DFT results

| Compound | Symmetry | Case | Method | Remark | Result | experimental value |
|---|---|---|---|---|---|---|
| SrPt4Bi12 | Im-3 | - | r2SCAN+rVV10 | - | 11 component of the elastic stiffness tensor in Voigt notation 117 GPa; 12 component of the elastic stiffness tensor in Voigt notation 55.2 GPa; 44 component of the elastic stiffness tensor in Voigt notation 12.6 GPa | - |
| β-WP$_2$(010)/InSe(0001) (P6$_3$/mmc) interface | - | - | r2SCAN+rVV10 | - | shortest interatomic distance across the interface 3.26 Å; interface dipole Δ 0.196 eV | - |
| Y$_2$Co$_2$IrB$_6$ (yttrium cobalt iridium boride) | No. 65 | - | DFT (r2SCAN) | - | ε′(633 nm) 3.8; imaginary part of the dielectric function at 633 nm 23 | - |
| Mo$_2$BSi | No. 194 | - | SG4 | - | heat of formation -0.40 eV atom⁻¹ | - |
| HgNi2Br6 | P-31m | - | hybrid DFT (HSE06) | - | calculated E$_{gap}$ 3.36 eV | - |
| K$_2$GeO$_2$ | No. 2 | - | hybrid DFT (HSE06) | - | calculated direct gap E$_g$^dir 2.71 eV; bandgap calculated with spin–orbit coupling (SOC) 2.71 eV | - |
| monoclinic ZnRb3B5O10 | P2_1/c | - | DFT (r2SCAN) | - | density-of-states mass of conduction electrons 0.54 m₀; N$_C$ (300 K) 1e+19 per cm³; energy separation to the next conduction band 0.99 eV; hole effective mass 34 m₀; hole DOS effective mass 15 m₀; valence-band effective DOS at 300 K 1.5e+21 per cm³ | - |
| EuTaO4 | C2/c | - | DFT (r2SCAN) | - | magnetic moment per atom 1.00 Bohr magnetons per atom | - |
| AgCo(SO$_4$)$_2$ | No. 12 | - | r2SCAN+U | - | heat of formation -1.33 eV atom⁻¹ | - |
| Ba2Zn2Ga2Cr7Sn2O22 | P-3m1 | - | r2SCAN+U | - | bulk modulus B$_0$ 151 GPa | - |
| DyCoO$_3$ (dysprosium cobalt oxide) | No. 167 | - | DFT (r2SCAN) | - | theoretical density 8.89 g cm⁻³; E$_{compound}$ − E$_{competing}$ phases 47 meV/atom | - |
| tetragonal DyB2C2(100) surface | P4/mbm | top layer Dy, then B and, on the other side, top layer B, then C | DFT (r2SCAN) | - | average surface energy 2.48 J/m^2; tensile surface stress averaged over both faces and all in-plane directions 0.1 N/m | - |
| Nb$_3$Cl$_8$ (niobium chloride) | No. 164 | - | hybrid DFT (HSE06) | - | ε$_{inf}$ 5.82; index of refraction (n) 2.41; birefringence Δn 0.769; reflectivity below the band gap 0.171; electronic contribution to the polarizability 35.5 Å³ per formula unit | - |
| SnIrS (tin iridium sulfide) | No. 14 | - | r2SCAN+SOC | The undoped crystal's own electrons and holes change the coefficient by 10 μV/K or more up to 10¹⁹ per cm³ at 600 K and up to 10¹⁹ at 900 K, and the second set's often at heavier doping and lower temperature too. Those values hang on the gap, and on giving electrons and holes the same relaxation time. r2SCAN usually makes a gap too narrow. HSE06 gives these bands a gap of 0.70 eV | undoped electrical conductivity normalised by relaxation time τ (third principal axis, 300 K) 0.0020 ×10¹⁸ per Ω m s; undoped electrical conductivity normalised by relaxation time τ (third principal axis, 600 K) 0.12 ×10¹⁸ per Ω m s; undoped electrical conductivity normalised by relaxation time τ (third principal axis, 900 K) 0.60 ×10¹⁸ per Ω m s | - |
| BaAgSeF | P4/nmm | - | DFT (r2SCAN) | - | bulk modulus B$_0$ 53 GPa | - |
| CaAl2O4 | P21/m | +2.4% uniaxial strain along [100], other dimensions held | DFT (r2SCAN) | - | lowest Γ-point phonon frequency excluding acoustic modes (imaginary reported as negative) 143.6 cm-1; orientationally averaged electronic relative permittivity ε$_r$,∞ 3.096; mean long-wavelength refractive index 1.760 | unstrained CaAl2O4 (P21/c): refractive index = 1.643 (at 589 nm) |
| VTe2 | P-3m1 | - | r2SCAN+rVV10 | - | theoretical density 6.57 g cm⁻³; E$_{compound}$ − E$_{competing}$ phases 105 meV/atom; cohesive energy E$_c$ 3.73 eV atom⁻¹; DOS(E$_F$) 0.57 per eV per atom | - |
| InGaN$_2$ (indium gallium nitride) | No. 122 | (101) surface, top layer half a plane of N, then In, from the bulk band edges | DFT (r2SCAN) | - | surface IP 5.59 eV | - |
| intermetallic Cr$_2$Ni$_3$Pt$_4$ | No. 12 | - | DFT (r2SCAN) | - | Drude plasma energy ħΩ_p 2.67 eV; √⟨v_F²⟩ 2.04 ×10⁵ m/s; bulk resistivity × electron mean free path 15.4 ×10⁻¹⁶ Ω m²; minimum unscreened plasma frequency 2.26 eV; plasma frequency along the direction where it is highest 3.25 eV; figure of merit ρλ along the optimal transport axis 11.7 ×10⁻¹⁶ Ω m² | - |
| Ba$_2$RuCdO$_6$ (barium ruthenium cadmium oxide) | No. 12 | - | hybrid DFT (HSE06) | doubtful: the cell isn't fully relaxed | V/N 14.2 Å³/atom | - |
| LiO$_2$ (lithium oxide) | No. 61 | - | r2SCAN and HSE06 | - | ω$_{LO}$,max 568 cm-1 | - |
| Ca$_2$Ir$_4$ZnGe$_3$ (calcium iridium zinc germanide) | No. 115 | - | DFT (r2SCAN) | metallic, and in good metals electrons carry most of the heat | Pugh's ratio B/G 3.12; longitudinal sound velocity v$_L$ 4.47 km/s; shear-wave speed c$_s$ 2.12 km/s; Debye sound velocity v$_D$ 2.38 km/s; Debye temperature (Θ$_D$) 271 K; minimum lattice thermal conductivity κ$_{min}$ 0.71 W/m-K | - |
| Sc2CoSi2 | C2/m | (20-1) surface | RPBE | - | RPBE-calculated hydrogen adsorption energy ΔE_H* -0.236 eV | - |
| intermetallic Ca$_4$Ag$_2$InGa | No. 166 | (11$\bar{2}$0) surface, 13.0 Å film | hybrid DFT (HSE06) | - | work function Φ 3.21 eV | - |